CdZn3Te4 (space group P-43m) / HSE06+D3 / total magnetic moment per atom: 0.00 μB per atom